First-principles data

At the LDA level, Y2AgCu (P4/mmm) shows a theoretical band-gap energy of 0.00 eV.
According to HSE, rhombohedral TiCaO3 (R-3, No. 148) has a theoretical band-gap energy of 5.47 eV. In the lab, TiCaO3 (Pnma) shows a band gap of 3.5 eV (powder).
According to HSE, Lu6Y4Te15 (C2/m) has a theoretical band-gap energy of 1.13 eV.
At the HSE level, rhombohedral GaBP2 (R3m, No. 160) shows a theoretical band-gap energy of 1.18 eV.
At the vdW-DF2 level, tetragonal Zn2AgY3(110) (P4/mmm, No. 123) (t_film = 10.0 Å) shows a theoretical band-gap energy of 0.00 eV.
At the HSE06@PBE level, monoclinic ZrAl2BaO6 (P2_1/c, No. 14) (ε_biax = -1.2% in the (001) plane) shows a theoretical band-gap energy of 5.77 eV.
At the HSE level, Ti3Pt2Ga (P4/mmm) shows a theoretical band-gap energy of 0.00 eV.
At the HSE level, CuAs2O6 (C2/m) shows a theoretical band-gap energy of 3.65 eV.